DFT results

Task: estimate the DFT (r2SCAN) result for TiTaAlC in #187.
Answer: conventional cell volume (Z = 4) 225.1 Å³ and volume per atom 14.07 Å³

Task: estimate the hybrid DFT (HSE06) result for YIrFeB₂ in #119.
Answer: conventional cell volume (Z = 2) 133.7 Å³

Task: estimate the optB88-vdW result for NbP (niobium phosphide) in #109.
Answer: conventional cell volume 130.2 Å³ and number of formula units Z 4

Q: What does PET-OMat-S (machine-learned potential) give for α-molybdenum diboride?
A: The conventional cell volume is 26.39 Å³, the number of atoms in the cell is 3 and the volume per atom is 8.797 Å³.